- Si2CO6 (#5): PBEsol volume of the conventional unit cell 186.6 Å³, number of formula units Z 2
- Bi4Sb4S6Te3Se3 (#6): PBE+D3(BJ) volume of the conventional unit cell 544.7 Å³, number of formula units Z 1
- monoclinic CrS: LDA volume of the conventional unit cell (Z = 4) 97.76 Å³
- cubic SrTiO3: optB88-vdW volume of the conventional unit cell (5 atoms) 60.30 Å³, volume per atom 12.06 Å³
- BAs (#187): GFN1-xTB (tight binding) volume of the conventional unit cell (Z = 2) 69.38 Å³
- ZrWN2 (P4/mmm): PBE volume of the conventional unit cell (4 atoms) 44.55 Å³, volume per atom 11.14 Å³
- Mg2SnMoSe6 (#1): r2SCAN+rVV10 volume of the conventional unit cell 1918 Å³, number of formula units Z 8
- ordered Hf3Te0.25S0.75 (#1): PBEsol volume of the conventional unit cell 305.3 Å³, number of atoms in the cell 16
- Mn4CrF10 (#166): r2SCAN+U volume of the conventional unit cell (hexagonal axes, Z = 3) 520.6 Å³
- Mg4LaCePtCu (#38): PBEsol volume of the conventional unit cell 354.4 Å³, number of formula units Z 2
- Ta4V6GaSi (#164): PET-OMat-S (machine-learned potential) volume of the conventional unit cell 179.7 Å³, number of formula units Z 1
- NiInO3 (P21/c): HSE06 volume of the conventional unit cell 201.8 Å³, number of atoms in the cell 20, volume per atom 10.09 Å³
- NaMnO2 (#2): PET-OMat-S (machine-learned potential) volume of the conventional unit cell (4 atoms) 45.32 Å³, volume per atom 11.33 Å³
- InCrF6 (#148): r2SCAN volume of the conventional unit cell (hexagonal axes) 312.2 Å³, number of formula units Z 3
- ordered SnSe0.5Te0.5 (#166): PBEsol volume of the conventional unit cell (hexagonal axes, 12 atoms) 341.4 Å³
- HfTiO (#156): PBEsol volume of the conventional unit cell 40.54 Å³, number of atoms in the cell 3